First-principles data

C17H15N3S2 in P-1 by HSE → calculated bandgap 3.8 eV